Within HSE06 + spin-orbit coupling, Ge3SeS2 (P21/m, #11) is found to have a undoped Seebeck coefficient with scattering by density of states (600 K) of -599 μV/K and a undoped Seebeck coefficient with scattering by density of states (900 K) of -352 μV/K. Within HSE06, TaNbAl6 (P4/mmm, #123) (remark: without LO-TO splitting) is found to have a top optical phonon of 362 cm-1. Within r2SCAN, Dy2PtAl6Si4 (R-3m) is found to have a shear modulus of 54.9 GPa, a Young's modulus of 138 GPa, a Poisson ratio of 0.25, a density of 5.24 g/cm³, a hydrostatic bulk modulus of 93.0 GPa and a universal anisotropy index of 0.24. Within rev-vdW-DF2, a 2D form of GeSb2SeTe3 (Pm, #6) (1 ML) (remark: doubtful) is found to have a surface ionization energy of 5.51 eV. Within r2SCAN, Pd8InTe2 (C2/m, #12) is found to have a density of 10.75 g/cm³, an energy above competing phases of 10 meV/atom, a cohesive energy of 3.98 eV/atom and a states at Fermi level of 0.37 per eV per atom. MgRh6Ir (Fm-3m, #225) was studied in r2SCAN, where its states at the Fermi level per eV per atom of its element (Rh 4d) equals 0.97 and its states at the Fermi level per eV per atom of its element (Ir 5d) equals 1.11. Bi4Se7S (Cm) (-2.4% uniaxial strain along [010]) was studied in rev-vdW-DF2, where its mean electron mass equals 0.22 m_e. Within r2SCAN + spin-orbit coupling, K4HCl3 (Cmmm, #65) is found to have a r2SCAN gap with the coupling of 4.54 eV. Within r2SCAN+rVV10, La2MgN2I2 (I4/mmm, #139) is found to have an energy above hull of 8 meV/atom, a cohesive energy of 4.84 eV/atom, a density of 5.76 g/cm³ and a formation energy with spin-orbit coupling of -1.579 eV/atom. PdTaF6 (Fm-3m, #225) was studied in rMS-RPBEl, where its density of states within about 0.2 eV of the Fermi level equals 1.075 states/eV per atom. Within r2SCAN, CaPt2O4 (P42/mmc, #131) is found to have an electrons per atom (filled shells, Pt 5d) of 8.0, a band centre from the Fermi level (filled shells, Pt 5d) of -3.62 eV, an electrons per atom (filled shells, O 2p) of 4.9 and a band centre from the Fermi level (filled shells, O 2p) of -3.63 eV. Within HSE06, TiCuIn (P63/mmc, #194) is found to have a calculated band gap of 0.00 eV. Within r2SCAN+rVV10, Hg2SnGeAs4 (I-4, #82) is found to have an elongation of the equilibrium shape of 1.01, a flatness of the equilibrium shape of 1, a share of the equilibrium shape on its main form of face of 25 %, a mean surface energy of the equilibrium shape of 0.61 J/m², a formation energy of a 5 nm particle of 0.113 eV per atom and a sphericity of the equilibrium shape of 0.97. RuOsSi4 (Cmce) was studied in DD-r2SCANH with spin-orbit coupling, where its excess of the least direct gap over the band gap by DD-r2SCANH equals 0.01 eV. MnSn3O8 (P21/c, #14) was studied in r2SCAN+rVV10, where its shear modulus equals 105 GPa and its Young's modulus equals 270 GPa. Within r2SCAN, LuSeF (P63/mmc, #194) is found to have a density of 8.640 g/cm³, a mean distance to the nearest neighbour of 2.508 Å, a lattice constant a of 3.915 Å, a lattice constant c of 7.905 Å and a mean distance from the Lu site to its 3 nearest neighbours of 2.260 Å. Within r2SCAN, Na6TeO6 (sodium orthotellurate) (R-3, #148) is found to have an electrons per atom (filled shells, Te 5s) of 0.7, a band centre from the valence band top (filled shells, Te 5s) of -8.48 eV, an electrons per atom (filled shells, Te 5p) of 1.3, a band centre from the valence band top (filled shells, Te 5p) of -4.32 eV, an electrons per atom (filled shells, O 2p) of 5.2 and a band centre from the valence band top (filled shells, O 2p) of -1.42 eV. Within r2SCAN, CaPt2Al (P63/mmc, #194) is found to have a plasma frequency of 5.43 eV, a rms Fermi velocity of 7.97 ×10⁵ m/s, a resistivity times mean free path of 13.9 ×10⁻¹⁶ Ω m², a lowest plasma frequency of 4.68 eV, a highest plasma frequency of 5.76 eV and a resistivity times mean free path along best axis of 12.7 ×10⁻¹⁶ Ω m². Within HSE06 + spin-orbit coupling, electrons in BaGa2O4 (Cmc21) is found to have a Seebeck coefficient at 300 K (doping 1e+18 per cm³) of -367 μV/K, a Seebeck coefficient at 300 K (doping 1e+19 per cm³) of -180 μV/K and a Seebeck coefficient at 300 K (doping 1e+20 per cm³) of -52 μV/K. Within HSE06+D3, As2Se2S (R-3m, #166) is found to have an energy of formation of -0.10 eV/atom. Within r2SCAN+rVV10, Ga2TeSe2 (I41md) (at 600 K) is found to have a lattice thermal conductivity (a) of 1.5 W/(m K), a lattice thermal conductivity (b) of 1.5 W/(m K) and a lattice thermal conductivity (c) of 1.4 W/(m K). CdAlBiS (R3m, #160) was studied in PBEsol (remark: without LO-TO splitting), where its top optical phonon equals 397 cm-1. BaCaAgAu (Amm2, #38) was studied in r2SCAN, where its field gradient Vzz (Ba) equals -1.43 ×10²¹ V/m², its field gradient's asymmetry (Ba) equals 0.67, its quadrupole coupling size (Ba) equals 8.17 MHz, its highest NQR line (Ba) equals 4.38 MHz, its field gradient Vzz (Ca) equals 1.39 ×10²¹ V/m² and its field gradient's asymmetry (Ca) equals 0.01. Ba3Zn2As4 (C2/m, #12) was studied in r2SCAN+rVV10, where its colour CIELAB (L*) equals 69, its colour CIELAB (a*) equals -3, its colour CIELAB (b*) equals -2 and its colour CIELAB (C*) equals 3. Within r2SCAN, LiYF4 (P4/mmm) (remark: doubtful) is found to have a mean electron mass of 2.00 m_e. B6NP4As (P3m1, #156) was studied in PET-MAD-S 1.6 (machine-learned potential), where its lowest optical phonon at the zone centre (negative if imaginary) equals 106.9 cm⁻¹. Within HSE06+BSE, ilmenite-type magnesium metasilicate is found to have a reflectance at 589 nm of 8.019 %, a refractive index at 589 nm of 1.790, a refractive index at 193 nm of 2.055 and an extinction coefficient at 193 nm of 0.000. In the lab, MgSiO3 (enstatite) shows a refractive index of 1.66 (at 589 nm, single listed value). Within r2SCAN, HfNbPd (P4/nmm, #129) is found to have a quadrupole coupling size (Nb) of 45.4 MHz, a highest NQR line (Nb) of 7.56 MHz, a field gradient Vzz (Pd) of -8.46 ×10²¹ V/m², a field gradient's asymmetry (Pd) of 0.00, a quadrupole coupling size (Pd) of 135 MHz and a highest NQR line (Pd) of 40.5 MHz. Ca2YGa6 (P6/mmm) was studied in r2SCAN, where its elastic constant (C11) equals 166 GPa, its elastic constant (C12) equals 37.4 GPa, its elastic constant (C13) equals 22.1 GPa, its elastic constant (C33) equals 87.1 GPa and its elastic constant (C44) equals 36.9 GPa. Within r2SCAN, La2Y2Si2O (I4/mmm, #139) is found to have a mean Bader basin volume (La) of 26.9 Å³, a mean Bader basin volume (Y) of 15.2 Å³, a mean Bader basin volume (Si) of 36.4 Å³ and a mean Bader basin volume (O) of 12.9 Å³. Within r2SCAN, KNa2CuF8 (P-1, #2) is found to have an electron density of states mass of 13 m_e, an effective density of conduction states at 300 K of 1.2e+21 per cm³, a distance to the next conduction band of its spin of 0.52 eV, a hole mass of 18 m_e, a hole density of states mass of 15 m_e and an effective density of valence states at 300 K of 1.5e+21 per cm³. Within r2SCAN, Cu6Zn2Sn (C2/m, #12) is found to have an interband ε2 (0.5 eV) of 61, an interband ε2 (0.75 eV) of 26, an interband ε2 (1 eV) of 29, an interband ε2 (1.25 eV) of 23, an interband ε2 (1.5 eV) of 18 and an interband ε2 (2 eV) of 14.